{"compound": "Si–Zr–O–N glass (33.6 at.% Si, 5.5 at.% Zr, 26.8 at.% O and 34.1 at.% N)", "method": "r2SCAN+rVV10", "remark": "a learned potential made the glass", "vibrational entropy at 300 K [k_B per atom]": 1.49, "zero-point energy [meV/atom]": 103}
{"compound": "AsSbSe glass (atomic ratio As:Sb:Se = 27:23:50)", "method": "r2SCAN+rVV10", "remark": "a learned potential made the glass", "vibrational entropy at 300 K [k_B per atom]": 5.21, "zero-point energy [meV/atom]": 23.9}
{"compound": "Si–Zr–O–N glass (34.3 at.% Si, 5.6 at.% Zr, 20.4 at.% O and 39.6 at.% N)", "method": "r2SCAN+rVV10", "remark": "a learned potential made the glass", "vibrational entropy at 300 K [k_B per atom]": 1.42, "zero-point energy [meV/atom]": 104}
{"compound": "non-crystalline Al9La", "method": "DFT-r2SCAN", "remark": "a learned potential made the glass", "vibrational entropy at 300 K [k_B per atom]": 3.55, "zero-point energy [meV/atom]": 38.3}
{"compound": "non-crystalline NiY (atomic ratio Ni:Y = 77:23)", "method": "DFT-r2SCAN", "remark": "a learned potential made the glass", "vibrational entropy at 300 K [k_B per atom]": 4.11, "zero-point energy [meV/atom]": 30.8}
{"compound": "Hf–Lu–O–N glass (31.7 at.% Hf, 7.9 at.% Lu, 30.2 at.% O and 30.2 at.% N)", "method": "r2SCAN+rVV10", "remark": "a learned potential made the glass", "vibrational entropy at 300 K [k_B per atom]": 2.62, "zero-point energy [meV/atom]": 65.3}
{"compound": "amorphous Ti62N26Zn12", "method": "DFT-r2SCAN", "remark": "a learned potential made the glass; some cells are partly ordered", "vibrational entropy at 300 K [k_B per atom]": 2.73, "zero-point energy [meV/atom]": 55.2}
{"compound": "GeS glass (atomic ratio Ge:S = 46:54)", "method": "r2SCAN+rVV10", "remark": "a learned potential made the glass", "vibrational entropy at 300 K [k_B per atom]": 3.88, "zero-point energy [meV/atom]": 37.8}
{"compound": "amorphous Si71Mg29 oxynitride with 66% N", "method": "r2SCAN+rVV10", "remark": "a learned potential made the glass", "vibrational entropy at 300 K [k_B per atom]": 1.47, "zero-point energy [meV/atom]": 101}
{"compound": "InGeTeS glass (atomic ratio In:Ge:Te:S = 7:9:72:12)", "method": "r2SCAN+rVV10", "remark": "a learned potential made the glass", "vibrational entropy at 300 K [k_B per atom]": 5.69, "zero-point energy [meV/atom]": 21.2}
{"compound": "Y–Si–Al–O glass (14.6 at.% Y, 12.4 at.% Si, 10.5 at.% Al and 62.5 at.% O)", "method": "r2SCAN+rVV10", "remark": "a learned potential made the glass", "vibrational entropy at 300 K [k_B per atom]": 2.00, "zero-point energy [meV/atom]": 84.5}
{"compound": "GeSbTeS glass (atomic ratio Ge:Sb:Te:S = 24:8:18:50)", "method": "r2SCAN+rVV10", "remark": "a learned potential made the glass", "vibrational entropy at 300 K [k_B per atom]": 4.31, "zero-point energy [meV/atom]": 35.4}
{"compound": "Al–Ba–O–N glass (27.7 at.% Al, 17.7 at.% Ba, 45.3 at.% O and 9.3 at.% N)", "method": "r2SCAN+rVV10", "remark": "a learned potential made the glass", "vibrational entropy at 300 K [k_B per atom]": 2.45, "zero-point energy [meV/atom]": 73.2}
{"compound": "Na–Al–Si–Mg–O glass (15.6 at.% Na, 14.2 at.% Al, 9.2 at.% Si, 6.9 at.% Mg and 54.2 at.% O)", "method": "r2SCAN+rVV10", "remark": "a learned potential made the glass", "vibrational entropy at 300 K [k_B per atom]": 2.12, "zero-point energy [meV/atom]": 81.6}
{"compound": "amorphous In52Zn36Sn12 oxide", "method": "r2SCAN+rVV10", "remark": "a learned potential made the glass", "vibrational entropy at 300 K [k_B per atom]": 2.72, "zero-point energy [meV/atom]": 59.9}
{"compound": "non-crystalline ZrPtSiP (atomic ratio Zr:Pt:Si:P = 68:5:8:19)", "method": "DFT-r2SCAN", "remark": "a learned potential made the glass", "vibrational entropy at 300 K [k_B per atom]": 3.93, "zero-point energy [meV/atom]": 34.0}
{"compound": "GeSbS glass (atomic ratio Ge:Sb:S = 8:26:66)", "method": "r2SCAN+rVV10", "remark": "a learned potential made the glass", "vibrational entropy at 300 K [k_B per atom]": 4.19, "zero-point energy [meV/atom]": 36.1}
{"compound": "SiCO glass (atomic ratio Si:C:O = 14:76:10, mass density 2.637 g cm⁻³)", "method": "r2SCAN+rVV10", "remark": "a learned potential made the glass", "vibrational entropy at 300 K [k_B per atom]": 0.897, "zero-point energy [meV/atom]": 144}
{"compound": "amorphous Zr81Ti19 oxide", "method": "r2SCAN+rVV10", "remark": "a learned potential made the glass", "vibrational entropy at 300 K [k_B per atom]": 2.20, "zero-point energy [meV/atom]": 69.7}
{"compound": "PSe glass (atomic ratio P:Se = 12:88)", "method": "r2SCAN+rVV10", "remark": "a learned potential made the glass", "vibrational entropy at 300 K [k_B per atom]": 5.11, "zero-point energy [meV/atom]": 27.8}
{"compound": "In–Sn–Ga–O glass (14.5 at.% In, 14.5 at.% Sn, 8.2 at.% Ga and 62.9 at.% O)", "method": "r2SCAN+rVV10", "remark": "a learned potential made the glass", "vibrational entropy at 300 K [k_B per atom]": 2.48, "zero-point energy [meV/atom]": 66.2}
{"compound": "Ta–Ti–Bi–O glass (15.8 at.% Ta, 10.1 at.% Ti, 5.7 at.% Bi and 68.4 at.% O)", "method": "r2SCAN+rVV10", "remark": "a learned potential made the glass", "vibrational entropy at 300 K [k_B per atom]": 2.49, "zero-point energy [meV/atom]": 69.2}
{"compound": "Zn–In–Sn–Si–O glass (23.2 at.% Zn, 6.8 at.% In, 6.3 at.% Sn, 5.9 at.% Si and 57.8 at.% O)", "method": "r2SCAN+rVV10", "remark": "a learned potential made the glass", "vibrational entropy at 300 K [k_B per atom]": 2.53, "zero-point energy [meV/atom]": 68.0}
{"compound": "non-crystalline MoWNiSi (atomic ratio Mo:W:Ni:Si = 38:18:13:31)", "method": "DFT-r2SCAN", "remark": "a learned potential made the glass", "vibrational entropy at 300 K [k_B per atom]": 3.46, "zero-point energy [meV/atom]": 40.3}
{"compound": "C:H glass (51 at.% C and 49 at.% H, mass density 2.213 g cm⁻³)", "method": "r2SCAN+rVV10", "remark": "a learned potential made the glass; the glass is under strong stress", "vibrational entropy at 300 K [k_B per atom]": 0.428, "zero-point energy [meV/atom]": 253}
{"compound": "Sn–Ge–Zn–O glass (17.9 at.% Sn, 10.7 at.% Ge, 7.1 at.% Zn and 64.3 at.% O)", "method": "r2SCAN+rVV10", "remark": "a learned potential made the glass", "vibrational entropy at 300 K [k_B per atom]": 2.36, "zero-point energy [meV/atom]": 70.6}
{"compound": "B–Si–O glass (21 at.% B, 15.8 at.% Si and 63.2 at.% O)", "method": "r2SCAN+rVV10", "remark": "a learned potential made the glass", "vibrational entropy at 300 K [k_B per atom]": 1.66, "zero-point energy [meV/atom]": 119}
{"compound": "Al–Ge–O glass (30.8 at.% Al, 7.7 at.% Ge and 61.5 at.% O)", "method": "r2SCAN+rVV10", "remark": "a learned potential made the glass", "vibrational entropy at 300 K [k_B per atom]": 1.67, "zero-point energy [meV/atom]": 88.6}
{"compound": "non-crystalline FeCrZrP (atomic ratio Fe:Cr:Zr:P = 53:18:9:20)", "method": "DFT-r2SCAN", "remark": "a learned potential made the glass", "vibrational entropy at 300 K [k_B per atom]": 3.50, "zero-point energy [meV/atom]": 38.4}
{"compound": "SnSiTe glass (atomic ratio Sn:Si:Te = 15:46:39)", "method": "r2SCAN+rVV10", "remark": "a learned potential made the glass", "vibrational entropy at 300 K [k_B per atom]": 4.41, "zero-point energy [meV/atom]": 35.9}
{"compound": "Zr–Mg–Sr–O–N glass (29.1 at.% Zr, 4.4 at.% Mg, 2.9 at.% Sr, 59.8 at.% O and 3.8 at.% N)", "method": "r2SCAN+rVV10", "remark": "a learned potential made the glass", "vibrational entropy at 300 K [k_B per atom]": 2.30, "zero-point energy [meV/atom]": 67.2}
{"compound": "Si–Zr–O–N glass (38.2 at.% Si, 3.3 at.% Zr, 9.4 at.% O and 49.1 at.% N)", "method": "r2SCAN+rVV10", "remark": "a learned potential made the glass", "vibrational entropy at 300 K [k_B per atom]": 1.31, "zero-point energy [meV/atom]": 108}